DFT results

At the r2SCAN+U+rVV10 level, Mn4NBr5 [C2/m] shows a largest atomic moment of 4.30 μB, a magnetisation of 0.00 T and a lead of parallel spins over the best other order of -127 meV per magnetic atom. At the r2SCAN+rVV10 level, CrSO$_4$ [C2/c] shows a largest atomic moment of 3.11 μB, a magnetisation of 0.00 T and a lead of parallel spins over the best other order of -7 meV per magnetic atom. At the DFT-r2SCAN level, Fe$_4$SrRbAs$_4$ [P4/mmm] shows a largest atomic moment of 2.90 μB, a magnetisation of 0.00 T, a size of the spin polarisation at Fermi level of 0.0 % and a lead of parallel spins over the best other order of -242 meV per magnetic atom. At the DFT-r2SCAN level, La8Ni5Al3I3 [P-6m2] shows a largest atomic moment of 0.12 μB, a magnetisation of 0.01 T, a size of the spin polarisation at Fermi level of 17 % and a lead of parallel spins over the best other order of 11 meV per magnetic atom. According to r2SCAN+rVV10, Mo$_2$Na$_3$Br$_9$ [Cm] has a largest atomic moment of 2.21 μB and a magnetisation of 0.17 T. At the DFT-r2SCAN level, NiLaGeN [P4/nmm] (remark: the magnetic order is undecided) shows a largest atomic moment of 0.35 μB, a magnetisation of 0.00 T, a size of the spin polarisation at Fermi level of 0.0 % and a lead of parallel spins over the best other order of -3 meV per magnetic atom. At the DFT-r2SCAN level, FeO$_2$ [I$\bar{4}$2d] shows a largest atomic moment of 2.62 μB, a magnetisation of 0.00 T, a size of the spin polarisation at Fermi level of 0.0 % and a lead of parallel spins over the best other order of -259 meV per magnetic atom. According to DFT-r2SCAN, Mo$_4$CuGd$_2$KO$_{16}$ [C2/c] (remark: the magnetic order is undecided) has a largest atomic moment of 6.87 μB, a magnetisation of 0.00 T and a lead of parallel spins over the best other order of 0.0 meV per magnetic atom. At the r2SCAN+U level, WTaTl$_2$O$_6$ [Imma] shows a largest atomic moment of 0.29 μB, a magnetisation of 0.04 T, a size of the spin polarisation at Fermi level of 36 % and a lead of parallel spins over the best other order of 89.2 meV per magnetic atom. At the r2SCAN+rVV10 level, Mn$_2$Ca$_8$Se$_3$S$_7$ [R$\bar{3}$m] shows a largest atomic moment of 4.45 μB, a magnetisation of 0.00 T and a lead of parallel spins over the best other order of -35 meV per magnetic atom. According to DFT-r2SCAN, Ni$_2$CoCaB$_2$ [P6/mmm] has a largest atomic moment of 0.67 μB and a size of the spin polarisation at Fermi level of 4 %. According to DFT-r2SCAN, LiCrH2O [Imm2] has a largest atomic moment of 2.14 μB, a magnetisation of 0.00 T and a lead of parallel spins over the best other order of -59 meV per magnetic atom.